First-principles data

compound & space group & method & result \\
\hline
Li$_2$SrOsCl$_8$ & P$\bar{1}$, no. 2 & r2SCAN+rVV10 shifted to the HSE06 gap & theoretical onset above band gap 0.10 eV; onset of direct absorption at 10 per μm 2.55 eV; direct absorption at 589 nm 1.6 per μm; efficiency of an ideal solar cell 0.5 μm thick by direct absorption 11.7 % \\
Na$_2$Cr$_2$TaSe$_6$ & C2/m, no. 12 & r2SCAN shifted to the HSE06 gap & theoretical onset above band gap 0.05 eV; onset of direct absorption at 10 per μm 0.92 eV; direct absorption at 589 nm 17 per μm; efficiency of an ideal solar cell 0.5 μm thick by direct absorption 25.0 % \\
RbPu$_2$SbS$_8$ & Cm, no. 8 & r2SCAN+rVV10 shifted to the HSE06 gap & theoretical onset above band gap 0.19 eV; onset of direct absorption at 10 per μm 1.88 eV; direct absorption at 589 nm 18 per μm; efficiency of an ideal solar cell 0.5 μm thick by direct absorption 27.1 % \\
LiUI6 & C2 & r2SCAN+rVV10 shifted to the HSE06 gap & theoretical onset above band gap 0.11 eV; onset of direct absorption at 10 per μm 2.05 eV; direct absorption at 589 nm 11 per μm; efficiency of an ideal solar cell 0.5 μm thick by direct absorption 25.3 % \\
Ag$_2$AmBr$_8$ & C2/m, no. 12 & r2SCAN+rVV10 shifted to the HSE06 gap & theoretical onset above band gap 0.15 eV; onset of direct absorption at 10 per μm 1.08 eV; direct absorption at 589 nm 8.2 per μm; efficiency of an ideal solar cell 0.5 μm thick by direct absorption 25.3 % \\
C$_6$H$_4$Cl$_2$N$_2$O$_2$ & P2$_1$/c, no. 14 & r2SCAN+rVV10 shifted to the HSE06 gap & theoretical onset above band gap 0.09 eV; onset of direct absorption at 10 per μm 2.69 eV; direct absorption at 589 nm 0.00 per μm; efficiency of an ideal solar cell 0.5 μm thick by direct absorption 9.0 % \\
LiCeBrCl$_4$ & C2/m, no. 12 & r2SCAN+rVV10 shifted to the HSE06 gap & theoretical onset above band gap 0.03 eV; onset of direct absorption at 10 per μm 1.86 eV; direct absorption at 589 nm 14 per μm; efficiency of an ideal solar cell 0.5 μm thick by direct absorption 29.6 % \\
Ba$_2$AuP & R$\bar{3}$m, no. 166 & r2SCAN+rVV10 shifted to the HSE06 gap & theoretical onset above band gap 0.02 eV; onset of direct absorption at 10 per μm 1.79 eV; direct absorption at 589 nm 21 per μm; efficiency of an ideal solar cell 0.5 μm thick by direct absorption 32.4 % \\
RbTiVBr$_6$ & C2/c, no. 15 & r2SCAN+U+rVV10 shifted to the HSE06 gap & theoretical onset above band gap 0.01 eV; onset of direct absorption at 10 per μm 4.09 eV; direct absorption at 589 nm 0.00 per μm; efficiency of an ideal solar cell 0.5 μm thick by direct absorption 10.1 % \\
BiSeI & Pnma, no. 62 & r2SCAN shifted to the HSE06 gap+SOC & theoretical onset above band gap 0.04 eV; onset of direct absorption at 10 per μm 1.75 eV; direct absorption at 589 nm 20 per μm; efficiency of an ideal solar cell 0.5 μm thick by direct absorption 31.0 % \\
BaCaTe2 & I41/amd & r2SCAN+rVV10 shifted to the HSE06 gap & theoretical onset above band gap 0.43 eV; onset of direct absorption at 10 per μm 3.11 eV; direct absorption at 589 nm 0.00 per μm; efficiency of an ideal solar cell 0.5 μm thick by direct absorption 6.8 % \\
Tl3I2Cl & C2/c & r2SCAN+rVV10 shifted to the HSE06 gap & theoretical onset above band gap 0.08 eV; onset of direct absorption at 10 per μm 3.44 eV; direct absorption at 589 nm 0.00 per μm; efficiency of an ideal solar cell 0.5 μm thick by direct absorption 7.1 % \\
K$_2$MnCr$_2$S$_6$ & C2/m, no. 12 & r2SCAN shifted to the HSE06 gap & theoretical onset above band gap 0.16 eV; onset of direct absorption at 10 per μm 1.54 eV; direct absorption at 589 nm 13 per μm; efficiency of an ideal solar cell 0.5 μm thick by direct absorption 28.3 % \\
Tl$_3$CrSe$_3$ & P2$_1$/m, no. 11 & r2SCAN+rVV10 shifted to the HSE06 gap & theoretical onset above band gap 0.92 eV; onset of direct absorption at 10 per μm 1.79 eV; direct absorption at 589 nm 27 per μm; efficiency of an ideal solar cell 0.5 μm thick by direct absorption 3.8 % \\
C$_4$N$_2$S$_2$BrCl & Pnma, no. 62 & r2SCAN+rVV10 shifted to the HSE06 gap & theoretical onset above band gap 0.11 eV; onset of direct absorption at 10 per μm 2.54 eV; direct absorption at 589 nm 0.00 per μm; efficiency of an ideal solar cell 0.5 μm thick by direct absorption 12.1 % \\
C9H14EuN3O10S3 & P-1 & r2SCAN+rVV10 shifted to the HSE06 gap & theoretical onset above band gap 0.01 eV; direct absorption at 589 nm 0.00 per μm; efficiency of an ideal solar cell 0.5 μm thick by direct absorption 18.0 % \\